Crystal	Symmetry	Theory	Cell volume per atom [Å³ per atom]
Cs2Mg2S3	C2/m	r2SCAN+rVV10	29